{"compound": "layered perovskite NaO4TiY", "space_group": "Pbcm, orthorhombic", "method": "r²SCAN", "bulk modulus B0 [GPa]": 118}